Computed values

With r2SCAN+U, we obtain for NiGeO2 in P21/c a bulk modulus K of 32 GPa. With r2SCAN with HSE06 band edges, we obtain for Ga on the Hg site in TlHgGaF6 in P312 (remark: further charges may be stable) a zero-phonon line for hole capture in charge state 0 of 1.84 eV, a Franck–Condon relaxation energy on hole trapping by the 0 charge state of 1.35 eV, a mean phonon energy ħω for hole capture at q = 0 of 33 meV, a lower bound on the electron–phonon coupling strength (Huang–Rhys S) for hole capture at defect charge 0 of 40.6 and a classical barrier for nonradiative hole capture in charge state 0 of 0.05 eV. Calculations on ordered MgS0.5Se0.5 in P-4m2 (uniaxial strain ∥ [001]: +2.4%) with LDA yield a volume per atom of 23.7 Å^3/atom. With r²SCAN, we obtain for CaGeF4 in Amm2 a me*[100] of 0.58 m_0, an effective electron mass in the b direction of 0.59 m_0 and an effective electron mass in the c direction of 0.62 m_0.